Computed values

Crystal & Space group & Case & Functional & Result \\
\hline
Co2Ni3Pt & R-3m & - & r2SCAN & rigidity modulus 84.5 GPa; Young's modulus 225 GPa; Poisson's ratio σ 0.33; theoretical density 11.7 g/cm^3; B 220 GPa; universal anisotropy 0.92 \\
Ir$_{2}$S$_{3}$ (iridium(III) sulfide) & Pbcn, #60 & neutral vacancy on the S sublattice (VS), Wyckoff position 4c at (0, 0.55, 0.25), S-rich limit & r2SCAN & unrelaxed defect formation energy 3.39 eV; ΔM$_{net}$ 0.0 μ_B \\